Simulation summary

## Ti₆Fe₅Rh (Cmmm)
r²SCAN results
energy above hull: 10 meV/atom
cohesive energy: 5.07 eV/atom
states at Fermi level: 0.44 per eV per atom
unenhanced Sommerfeld coefficient: 12.4 mJ/(mol K²)
density: 6.92 g/cm³

## Y₄CoSb (P2₁/m)
r²SCAN results
energy above hull: 78 meV/atom
cohesive energy: 4.42 eV/atom
states at Fermi level: 0.43 per eV per atom
unenhanced Sommerfeld coefficient: 6.06 mJ/(mol K²)
density: 5.53 g/cm³
formation energy with spin-orbit coupling: -0.462 eV/atom

## SrNiCu₃ (Cmcm)
r²SCAN results
energy above hull: 97 meV/atom
cohesive energy: 3.58 eV/atom
states at Fermi level: 0.44 per eV per atom
unenhanced Sommerfeld coefficient: 5.25 mJ/(mol K²)
density: 6.97 g/cm³

## Ir₆Zn₅Sn (Immm)
r²SCAN results
energy above hull: 29 meV/atom
cohesive energy: 4.66 eV/atom
states at Fermi level: 0.28 per eV per atom
unenhanced Sommerfeld coefficient: 8.0 mJ/(mol K²)
density: 15.72 g/cm³
formation energy with spin-orbit coupling: -0.186 eV/atom

## CsHgAmSe₃ (Cmcm)
r2SCAN+rVV10 results
energy above hull: 0.0 meV/atom
cohesive energy: 3.34 eV/atom
states at Fermi level: 0.41 per eV per atom
unenhanced Sommerfeld coefficient: 5.82 mJ/(mol K²)
density: 7.11 g/cm³
formation energy with spin-orbit coupling: -1.322 eV/atom

## Sr₂Ni₃CuSn₄ (P4̄m2)
r²SCAN results
energy above hull: 34 meV/atom
cohesive energy: 3.84 eV/atom
states at Fermi level: 0.49 per eV per atom
unenhanced Sommerfeld coefficient: 11.6 mJ/(mol K²)
density: 7.04 g/cm³
formation energy with spin-orbit coupling: -0.392 eV/atom

## Ba₃Ag (Immm)
r²SCAN results
energy above hull: 43 meV/atom
cohesive energy: 2.34 eV/atom
states at Fermi level: 0.82 per eV per atom
unenhanced Sommerfeld coefficient: 7.76 mJ/(mol K²)
density: 4.40 g/cm³

## MnAl4 (Cm)
r²SCAN results
energy above hull: 28 meV/atom
cohesive energy: 3.68 eV/atom
states at Fermi level: 0.25 per eV per atom
unenhanced Sommerfeld coefficient: 2.95 mJ/(mol K²)
density: 3.68 g/cm³
lab value: MnAl4 (phase not stated): density = 3.624 g/cm³ (X-ray)

## CePdAsO (P4/nmm)
r²SCAN results
energy above hull: 0.0 meV/atom
cohesive energy: 5.48 eV/atom
states at Fermi level: 0.78 per eV per atom
unenhanced Sommerfeld coefficient: 7.36 mJ/(mol K²)
density: 7.90 g/cm³

## YMgPd₆ (P4/mmm)
r²SCAN results
energy above hull: 16 meV/atom
cohesive energy: 4.47 eV/atom
states at Fermi level: 0.85 per eV per atom
unenhanced Sommerfeld coefficient: 16.08 mJ/(mol K²)
density: 9.62 g/cm³

## Ag2InGa3 (R-3m)
r²SCAN results
energy above hull: 134 meV/atom
cohesive energy: 2.67 eV/atom
states at Fermi level: 0.32 per eV per atom
unenhanced Sommerfeld coefficient: 4.50 mJ/(mol K²)
density: 7.88 g/cm³

## Sr₂Ag₄Zn₃In (P4̄m2)
r²SCAN results
energy above hull: 56 meV/atom
cohesive energy: 2.42 eV/atom
states at Fermi level: 0.48 per eV per atom
unenhanced Sommerfeld coefficient: 11.3 mJ/(mol K²)
density: 6.77 g/cm³

## Ca₂Pd₄As₃P (P4̄m2)
r²SCAN results
energy above hull: 61 meV/atom
cohesive energy: 4.04 eV/atom
states at Fermi level: 0.42 per eV per atom
unenhanced Sommerfeld coefficient: 9.8 mJ/(mol K²)
density: 6.76 g/cm³

## Y6SbAs2Te3 (C2/m)
r2SCAN+rVV10 results
energy above hull: 14 meV/atom
cohesive energy: 5.23 eV/atom
states at Fermi level: 0.34 per eV per atom
unenhanced Sommerfeld coefficient: 9.5 mJ/(mol K²)
density: 5.96 g/cm³
formation energy with spin-orbit coupling: -1.682 eV/atom

## ZnZr₄S₈ (R3̄m)
r²SCAN results
energy above hull: 88 meV/atom
cohesive energy: 5.29 eV/atom
states at Fermi level: 0.46 per eV per atom
unenhanced Sommerfeld coefficient: 14.2 mJ/(mol K²)
density: 4.05 g/cm³

## BaV2SbO8 (P-3)
r2SCAN+U results
energy above hull: 97 meV/atom
states at Fermi level: 0.20 per eV per atom
unenhanced Sommerfeld coefficient: 5.6 mJ/(mol K²)
density: 4.39 g/cm³
formation energy with spin-orbit coupling: -2.361 eV/atom

## La₃IrAg (P1̄)
r²SCAN results
energy above hull: 38 meV/atom
cohesive energy: 4.85 eV/atom
states at Fermi level: 0.88 per eV per atom
unenhanced Sommerfeld coefficient: 10.40 mJ/(mol K²)
density: 8.04 g/cm³
formation energy with spin-orbit coupling: -0.478 eV/atom

## CaRh4In8 (I4/mmm)
r²SCAN results
energy above hull: 57 meV/atom
cohesive energy: 3.76 eV/atom
states at Fermi level: 0.48 per eV per atom
unenhanced Sommerfeld coefficient: 14.7 mJ/(mol K²)
density: 8.86 g/cm³

## Sr₂Ni₃RhSn₄ (P4̄m2)
r²SCAN results
energy above hull: 31 meV/atom
cohesive energy: 4.07 eV/atom
states at Fermi level: 0.64 per eV per atom
unenhanced Sommerfeld coefficient: 15.1 mJ/(mol K²)
density: 7.33 g/cm³
formation energy with spin-orbit coupling: -0.462 eV/atom

## TiPt₂Zn₂Ga (Pmc2₁)
r²SCAN results
energy above hull: 82 meV/atom
cohesive energy: 4.27 eV/atom
states at Fermi level: 0.30 per eV per atom
unenhanced Sommerfeld coefficient: 4.32 mJ/(mol K²)
density: 11.51 g/cm³
formation energy with spin-orbit coupling: -0.618 eV/atom

## Y₄AlSn₃ (Pmm2)
r²SCAN results
energy above hull: 44 meV/atom
cohesive energy: 4.51 eV/atom
states at Fermi level: 0.57 per eV per atom
unenhanced Sommerfeld coefficient: 10.72 mJ/(mol K²)
density: 5.68 g/cm³
formation energy with spin-orbit coupling: -0.781 eV/atom

## Mg₅Ir₆Sn (Cmmm)
r²SCAN results
energy above hull: 39 meV/atom
cohesive energy: 4.92 eV/atom
states at Fermi level: 0.36 per eV per atom
unenhanced Sommerfeld coefficient: 10.1 mJ/(mol K²)
density: 12.82 g/cm³
formation energy with spin-orbit coupling: -0.346 eV/atom

## RhPt₈Ga₆ (R3̄)
r²SCAN results
energy above hull: 58 meV/atom
cohesive energy: 5.10 eV/atom
states at Fermi level: 0.37 per eV per atom
unenhanced Sommerfeld coefficient: 13.2 mJ/(mol K²)
density: 14.65 g/cm³
formation energy with spin-orbit coupling: -0.540 eV/atom

## NaCrAsO (Pmma)
r²SCAN results
energy above hull: 266 meV/atom
cohesive energy: 3.68 eV/atom
states at Fermi level: 0.32 per eV per atom
unenhanced Sommerfeld coefficient: 3.00 mJ/(mol K²)
density: 4.06 g/cm³

## TiPd₅Ag₂ (I4/mmm)
r²SCAN results
energy above hull: 7 meV/atom
cohesive energy: 4.24 eV/atom
states at Fermi level: 0.39 per eV per atom
unenhanced Sommerfeld coefficient: 7.36 mJ/(mol K²)
density: 10.71 g/cm³

## La2Pt3AgSi4 (P-4m2)
r²SCAN results
energy above hull: 10 meV/atom
cohesive energy: 5.67 eV/atom
states at Fermi level: 0.41 per eV per atom
unenhanced Sommerfeld coefficient: 9.7 mJ/(mol K²)
density: 9.66 g/cm³
formation energy with spin-orbit coupling: -1.019 eV/atom

## Ca₂Cu₁₅Al₂ (R3̄m)
r²SCAN results
energy above hull: 41 meV/atom
cohesive energy: 3.79 eV/atom
states at Fermi level: 0.38 per eV per atom
unenhanced Sommerfeld coefficient: 16.7 mJ/(mol K²)
density: 6.86 g/cm³

## Zr₅FeSb₃ (P6₃/mcm)
r²SCAN results
energy above hull: 19 meV/atom
cohesive energy: 5.22 eV/atom
states at Fermi level: 0.56 per eV per atom
unenhanced Sommerfeld coefficient: 11.88 mJ/(mol K²)
density: 7.76 g/cm³
formation energy with spin-orbit coupling: -0.696 eV/atom

## BaIr₂Ga₉ (P6/mmm)
r²SCAN results
energy above hull: 13 meV/atom
cohesive energy: 3.95 eV/atom
states at Fermi level: 0.15 per eV per atom
unenhanced Sommerfeld coefficient: 4.2 mJ/(mol K²)
density: 8.28 g/cm³
formation energy with spin-orbit coupling: -0.459 eV/atom

## Zr₆RhZn (R3̄)
r²SCAN results
energy above hull: 84 meV/atom
cohesive energy: 5.36 eV/atom
states at Fermi level: 1.09 per eV per atom
unenhanced Sommerfeld coefficient: 20.56 mJ/(mol K²)
density: 7.25 g/cm³

## LaSbAs₂ (Cm)
r2SCAN+rVV10 results
energy above hull: 21 meV/atom
cohesive energy: 4.21 eV/atom
states at Fermi level: 0.014 per eV per atom
unenhanced Sommerfeld coefficient: 0.12 mJ/(mol K²)
density: 6.49 g/cm³
formation energy with spin-orbit coupling: -0.919 eV/atom

## Tl₄Ce₃MnS₈ (R3̄m)
r2SCAN+rVV10 results
energy above hull: 33 meV/atom
cohesive energy: 4.59 eV/atom
states at Fermi level: 0.86 per eV per atom
unenhanced Sommerfeld coefficient: 32.5 mJ/(mol K²)
density: 6.11 g/cm³
formation energy with spin-orbit coupling: -1.393 eV/atom